Sr2LaRuO6 (C2/m)
functional: r²SCAN
mean net atomic charge of Sr from Bader analysis: 1.62 e
mean net atomic charge of La from Bader analysis: 2.07 e
mean net atomic charge of Ru from Bader analysis: 2.15 e
mean net atomic charge of O from Bader analysis: -1.24 e